Q: What does r2SCAN+rVV10 give for Hf4MoSe5Te5 in P3m1?
A: The unit cell volume is 402.8 Å³, the number of formula units Z is 1 and the volume per atom is 26.86 Å³.

Q: What does r²SCAN give for AlRuO4 in Pnc2?
A: The unit cell volume is 115.6 Å³, the number of atoms in the cell is 12 and the volume per atom is 9.630 Å³.

Q: What does r2SCAN+rVV10 give for cobalt triphosphide skutterudite?
A: The unit cell volume (32 atoms) is 452.2 Å³ and the volume per atom is 14.13 Å³.

Task: estimate the LC-ωPBE result for BaAu2PbTe4 in I222 (remark: doubtful: the cell isn't fully relaxed).
Answer: unit cell volume 555.2 Å³ and number of atoms in the cell 16

Task: estimate the PET-MAD-S 1.6 (machine-learned potential) result for double perovskite tricalcium tungstate.
Answer: unit-cell volume 256.6 Å³, number of atoms in the cell 20 and volume per atom 12.83 Å³

Q: What does CHGNet 0.3.0 (machine-learned potential) give for In2Al3N5 in R3m?
A: The cell volume (hexagonal axes, 30 atoms) is 381.1 Å³ and the volume per atom is 12.70 Å³.

Task: estimate the LDA result for BiMg2VO6 in Pnma.
Answer: cell volume 505.2 Å³, number of formula units Z 4 and volume per atom 12.63 Å³

Task: estimate the r2SCAN+D4 result for CdCl2-type nickel dichloride in R-3m.
Answer: unit cell volume (hexagonal axes, 9 atoms) 179.1 Å³